According to PBEsol+DMFT, Y2CuO4 (I4/mmm, no. 139) has a γ of 3.612 mJ/(mol K²).
According to PBEsol+DMFT, FeIr3 (Pm-3m, no. 221) (remark: not the ground state) has a γ of 13.744 mJ/(mol K²).